DFT results

When triclinic (NO2)8Rh(AsF6)7F6 (space group P-1, no. 2) is calculated with r2SCAN+rVV10 (remark: the magnetic order is undecided), the largest atomic magnetic moment is 0.99 μ_B, the magnetic polarization J is 0.02 T and the energy of the lowest non-ferromagnetic order relative to the ferromagnetic state is 0.0 meV per magnetic atom.

We ran r2SCAN+rVV10 on tetragonal MnAuNbS4 (space group P4/nmm, no. 129) and found that its largest atomic magnetic moment is 3.71 μ_B, its magnetic polarization J is 0.01 T, its absolute spin polarisation at the Fermi level is 8 % and its energy of the lowest non-ferromagnetic order relative to the ferromagnetic state is -28 meV per magnetic atom.